Simulation summary

Within r2SCAN, Be7C2N2 (space group R3m) is found to have a net spin moment of 0.00 μ_B/atom. Within PET-MAD-S 1.6 (machine-learned potential), triclinic Li2InScSe3S (space group P1, No. 1) (remark: without LO-TO splitting) is found to have an ω_max(Γ) of 349 1/cm. Within r2SCAN, orthorhombic praseodymium orthogallate (space group Pnma, No. 62) is found to have an average Bader charge of Pr of 2.22 e, an average Bader charge of Ga of 2.00 e and an average Bader charge of O of -1.41 e. Bismuth at the zirconium position in tetragonal barium zirconium oxide (space group I4/mcm, No. 140) (1 out of 8) was studied in r2SCAN, where its energy of substitution equals 8.80 eV.